DFT results

With DFT-PBEsol, we obtain for tetragonal NaSb [P4/mmm, tetragonal] a conventional cell volume of 50.37 Å³, a number of formula units Z of 1 and a volume per atom of 25.19 Å³.
With DFT-r2SCAN, we obtain for LiNbMoO6 [R3] a conventional cell volume (hexagonal axes) of 632.9 Å³ and a number of formula units Z of 6.